Calculated properties

When Zn2MgS3 (I-4m2, #119) is calculated with DFT (PBEsol), the unit cell volume (Z = 2) is 243.5 Å³. When zinc blende InN is calculated with AM05, the unit cell volume is 126.7 Å³ and the number of formula units Z is 4. We ran N12 on SrZnInGe2 (Imm2) and found that its cell volume is 223.3 Å³, its number of atoms in the cell is 10 and its volume per atom is 22.33 Å³. When Ni6LiP4 (P-6m2, #187) is calculated with r2SCAN meta-GGA, the unit cell volume (11 atoms) is 126.8 Å³. When Ga2GeTe (P-4m2, #115) is calculated with r2SCAN+rVV10, the volume of the conventional unit cell (4 atoms) is 104.4 Å³. When InAlSb2 (Cm) is calculated with AM05, the cell volume V is 201.2 Å³ and the number of formula units Z is 2. We ran PET-OMat-S (machine-learned potential) on zinc blende AlP and found that its cell volume V is 167.1 Å³ and its number of formula units Z is 4. We ran r2SCAN+rVV10 on Ni2CaSrB2N2 (Pmma, #51) and found that its cell volume V is 197.1 Å³ and its number of formula units Z is 2.